crystal & space group & system & method & remark & result \\
\hline
Hg$_2$P$_2$Se$_6$ & C2/c, monoclinic & interstitial H (H$_{\mathrm{i}}$) & r2SCAN+rVV10 with HSE06 band edges & - & transition level above valence band (+1/-1) 1.28 eV; transition level below conduction band (+1/-1) 0.61 eV \\
zircon-type hafnium(IV) silicate & - & W substituting for Si (WSi) & DD-RSH-CAM & - & transition level above valence band (+2/+1) 4.06 eV; transition level below conduction band (+2/+1) 4.85 eV; transition level above valence band (+1/0) 5.67 eV; transition level below conduction band (+1/0) 3.25 eV \\
MoTe$_2$ (molybdenum(IV) telluride) & P$\bar{6}$m2, hexagonal & Nb substituting for Mo (NbMo), site 2h at 1/3 2/3 0.32 & DD-RSH-CAM & further charges may be stable & transition level above valence band (0/-1) 0.30 eV; transition level below conduction band (0/-1) 0.94 eV \\
K2AgSb & Cmcm & C on Sb's site & r2SCAN+rVV10 with HSE06 band edges & - & transition level above valence band (+1/0) 0.48 eV; transition level below conduction band (+1/0) 1.22 eV; transition level above valence band (0/-1) 1.36 eV; transition level below conduction band (0/-1) 0.34 eV \\